Computed values

DFT-r2SCAN gives AuCu3-type YSn3 (space group Pm-3m) a work of adhesion to MgO(001) (r2SCAN) of 0.35 J m⁻² and a W_ad/W_coh on MgO(001) (r2SCAN) of 0.29.